Computed values

Within DFT (PBEsol), trigonal Hg<sub>2</sub>Mg<sub>4</sub>S<sub>3</sub>Se<sub>3</sub> (P3m1) (remark: doubtful) is found to have a mean electronic relative permittivity of 6.345 and a long-wavelength refractive index (mean over directions) of 2.519. Within DFT (PBEsol), tetragonal AsCs<sub>2</sub>K<sub>2</sub>Mg<sub>4</sub>Sb<sub>3</sub> (I4mm) (remark: doubtful) is found to have a mean electronic relative permittivity of 7.746 and a long-wavelength refractive index (mean over directions) of 2.783.